With MACE-MPA-0 (machine-learned potential), we obtain for H_Ge in zinc blende Si0.5Ge0.5 [F-43m] (1 out of 27) a substitution energy of 2.08 eV.
With HSE06 + spin-orbit coupling, we obtain for hole transport in ordered PbZr0.25Ti0.75O3 [I4mm] a Seebeck coefficient at 900 K (doping 1e+18 per cm³) of 633 μV/K, a Seebeck coefficient at 900 K (doping 1e+19 per cm³) of 435 μV/K, a Seebeck coefficient at 900 K (doping 1e+20 per cm³) of 242 μV/K and a Seebeck coefficient at 900 K (doping 1e+21 per cm³) of 88 μV/K.
With r2SCAN+rVV10, we obtain for C15H9NO3 [P-1] an electron mass (at 27° from a) of 6.9 m_e, an electron mass (at 11° from [101]) of 9.4 m_e and an electron mass (at 15° from the normal to the ac plane) of 19 m_e.
With r2SCAN with HSE06 band edges, we obtain for C_O in erbium phosphate (ErPO4) [I41/amd] (remark: further charges may be stable) a unpaired electrons (charge +4) of 0.00, a unpaired electrons (charge +2) of 0.00, a unpaired electrons (charge +1) of 1, a unpaired electrons (charge 0) of 2, a unpaired electrons (charge -1) of 1 and a unpaired electrons (charge -2) of 0.00.
Calculations on La2Ni3AuGe4 [P-4m2] with r2SCAN yield a resistivity times mean free path along worst axis of 20.7 ×10⁻¹⁶ Ω m².
With r2SCAN+rVV10 shifted to the HSE06 gap, we obtain for C18H20Cl6N2O2Pt [P-1] a refractive index at long wavelengths of 1.90, an electronic permittivity of 3.62, a refractive index at 589 nm of 1.98, a birefringence at long wavelengths of 0.347, a birefringence at 589 nm of 0.404 and a Abbe number of 15.
With r2SCAN+U, we obtain for RbU(SO4)2 [P63/mmc] a field gradient Vzz (Rb) of 1.46 ×10²¹ V/m², a field gradient's asymmetry (Rb) of 0.00, a quadrupole coupling size (Rb) of 4.71 MHz, a highest NQR line (Rb) of 2.36 MHz, a field gradient Vzz (S) of 0.72 ×10²¹ V/m² and a field gradient's asymmetry (S) of 0.00.
Calculations on InCrF4 [C2/m] (at 300 K) with r2SCAN+U+rVV10 yield a median speed (heat carriers along the best direction) of 3.2 km/s and a median lifetime (heat carriers along the best direction) of 0.93 ps.
With HSE06, we obtain for O on As's site in Na8GeAs4 [Fd-3m] a transition level above valence band (+1/0) of 0.68 eV and a transition level below conduction band (+1/0) of 0.02 eV.
With PET-OMat-S (machine-learned potential), we obtain for the (001) surface of CoPd2Ni5 [Immm] (t_film = 7.5 Å) a surface energy of 2.27 J/m2.
Calculations on Cu2HgSiS4 [I-42m] with HSE06 yield an onset of strong absorption (10 per μm) of 2.969 eV, a reflectance at 589 nm of 21.83 %, a refractive index at 589 nm of 2.749, an extinction coefficient at 589 nm of 0.112, a refractive index at 193 nm of 2.140 and an extinction coefficient at 193 nm of 1.335.
With r2SCAN+rVV10, we obtain for Cs4LaAc3Se8 [R-3m] an energy above hull of 2 meV/atom, a cohesive energy of 4.63 eV/atom, a density of 5.48 g/cm³ and a formation energy with spin-orbit coupling of -2.097 eV/atom.
With HSE06, we obtain for hole transport in xenotime terbium phosphate a highest power factor over relaxation time (300 K) of 20 ×10¹⁰ W/(m K² s), a highest power factor over relaxation time (600 K) of 52 ×10¹⁰ W/(m K² s) and a highest power factor over relaxation time (900 K) of 68 ×10¹⁰ W/(m K² s).
With r2SCAN, we obtain for Y3Cu8Al3 [Immm] a nearest neighbours (Cu–Al) of 2.46 Å, a nearest neighbours (Cu–Cu) of 2.46 Å and a nearest neighbours (Y–Cu) of 2.91 Å.
With r2SCAN, we obtain for the (111) surface of LiPd6Pt [Fm-3m] a surface energy of 1.54 J/m2.
Calculations on palladium diarsenide (PdAs2) [Pa-3] with WC yield a density of states within about 0.4 eV of the Fermi level of 0.267 states/eV per atom.
Calculations on EuRhSi3 [I4mm] with r2SCAN yield an electrons per atom (filled shells, Eu 5d) of 2.0, a band centre from the Fermi level (filled shells, Eu 5d) of -3.58 eV, an electrons per atom (filled shells, Eu 4f) of 6.7, a band centre from the Fermi level (filled shells, Eu 4f) of -0.40 eV, an electrons per atom (filled shells, Rh 4d) of 8.4 and a band centre from the Fermi level (filled shells, Rh 4d) of -3.43 eV.
Calculations on HfRh4Zn2Al [P4/mmm] with r2SCAN yield a permittivity at 633 nm (ε1) of 6.2 and a permittivity at 633 nm (ε2) of 18.
Calculations on wurtz-stannite Cu2MnSiS4 (600 K) with r2SCAN yield a frequency below which heat is carried in 100 nm grains (50%) of 45 cm-1 and a frequency below which heat is carried in 100 nm grains (90%) of 78 cm-1.
Calculations on YMgPt4Ga2 [R-3m] with r2SCAN (remark: metallic, and in good metals electrons carry most of the heat) yield a bulk over shear modulus of 3.16, a longitudinal sound speed of 3.96 km/s, a transverse sound speed of 1.87 km/s, a mean sound speed of 2.10 km/s, a Debye temperature of 243 K and a minimum lattice thermal conductivity of 0.65 W/(m K).
With r2SCAN, we obtain for WPt9Al2 [P4/mmm] an interband ε2 (3 eV) of 22 and an interband ε2 (5 eV) of 6.9.
Calculations on ReAlSi [I4mm] with r2SCAN+rVV10 yield an energy of formation of -0.51 eV/atom.
Calculations on the (101) surface of Cu4Si [I4/m] (ending in Cu over Cu and Si) with r2SCAN yield an outer atoms move out from slab middle (Cu) of -0.20 Å.
Calculations on La5RhSe4 [I4/mmm] with r2SCAN+rVV10 yield a states at the Fermi level per eV per atom of its element (La 5d) of 0.87, a states at the Fermi level per eV per atom of its element (La 4f) of 0.13, a states at the Fermi level per eV per atom of its element (Rh 4d) of 0.21 and a states at the Fermi level per eV per atom of its element (Se 4p) of 0.055.